Simulation summary

Q: What does r2SCAN meta-GGA give for CaGe(BO3)2 (R-3)?
A: The rms atomic displacement of calcium per Cartesian direction at 298 K is 0.079 angstrom, the rms atomic displacement of germanium per Cartesian direction at 298 K is 0.058 angstrom, the rms atomic displacement of boron per Cartesian direction at 298 K is 0.067 angstrom and the rms atomic displacement of oxygen per Cartesian direction at 298 K is 0.075 angstrom.

Task: estimate the r²SCAN+U result for VSiF7 (C2/c) (remark: the magnetic order is undecided).
Answer: largest atom-resolved magnetic moment 1.55 Bohr magnetons, μ_0M_s 0.21 T and energy by which FM order is favored over the best competing order 0.0 meV per magnetic atom